Calculated properties

When trigonal CdIn2Cl6 [P312, trigonal] is calculated with r²SCAN+rVV10, the conventional cell volume (9 atoms) is 261.5 Å³ and the volume per atom is 29.06 Å³.
We ran MACE-MPA-0 (machine-learned potential) on SrLiSn [P63/mmc] and found that its conventional cell volume is 347.5 Å³, its number of formula units Z is 4 and its volume per atom is 28.96 Å³.
We ran DFT (PBE) on ceria (CeO2) [Fm-3m] and found that its conventional cell volume (Z = 4) is 165.8 Å³.
When monoclinic NiCu3Al8 [C2, monoclinic] is calculated with DFT (PBE), the conventional cell volume (24 atoms) is 352.2 Å³.
When 2H-GaAs is calculated with DFT-LDA, the conventional cell volume (Z = 2) is 87.87 Å³.
When hexagonal GaN [P63/mmc, hexagonal] is calculated with DFT (PBEsol), the conventional cell volume (4 atoms) is 38.52 Å³.
When orthorhombic Ti2NbFe [Cmmm, orthorhombic] is calculated with DFT (PBEsol), the conventional cell volume is 117.7 Å³ and the number of atoms in the cell is 8.
When orthorhombic MgGa2SnN4 [Pmn21, orthorhombic] is calculated with r2SCAN meta-GGA, the conventional cell volume is 201.4 Å³, the number of formula units Z is 2 and the volume per atom is 12.59 Å³.
When rhombohedral Ba6Lu2W3O18 [R-3m, rhombohedral] is calculated with r2SCAN meta-GGA, the conventional cell volume (hexagonal axes) is 1268 Å³, the number of atoms in the cell is 87 and the volume per atom is 14.57 Å³.
When CaAgIn2 [R3m] is calculated with WC, the conventional cell volume (hexagonal axes, 12 atoms) is 305.2 Å³.
We ran r2SCAN meta-GGA on cubic Cr3IrN [Pm-3m, cubic] and found that its conventional cell volume (Z = 1) is 58.45 Å³.
We ran GFN1-xTB (tight binding) on wurtzite CuCl [P63mc, hexagonal] and found that its conventional cell volume is 83.66 Å³, its number of formula units Z is 2 and its volume per atom is 20.91 Å³.